Computed values

Task: estimate the r²SCAN result for MgCN<sub>2</sub> (space group Pnma).
Answer: electronic permittivity by r2SCAN 3.33

Task: estimate the r²SCAN result for Ba<sub>3</sub>Sb<sub>2</sub> (space group Pnma).
Answer: electronic permittivity by r2SCAN 9.00

Task: estimate the r²SCAN result for ZnAlON (space group Pmc2<sub>1</sub>).
Answer: electronic permittivity by r2SCAN 4.17

Task: estimate the r²SCAN result for LaNbO<sub>4</sub> (space group Cmc2<sub>1</sub>).
Answer: electronic permittivity by r2SCAN 5.01

Q: What does r²SCAN give for BaCaMgWN<sub>4</sub> (space group P2<sub>1</sub>/c)?
A: The electronic permittivity by r2SCAN is 5.41.

Task: estimate the r²SCAN result for Ca<sub>2</sub>PI (space group R-3m).
Answer: electronic permittivity by r2SCAN 5.45

Q: What does r²SCAN give for Al<sub>3</sub>SiP<sub>2</sub>ON<sub>7</sub> (space group Pm)?
A: The electronic permittivity by r2SCAN is 3.82.

Q: What does r²SCAN give for ilmenite CdTiO<sub>3</sub> (space group R-3)?
A: The electronic permittivity by r2SCAN is 5.18.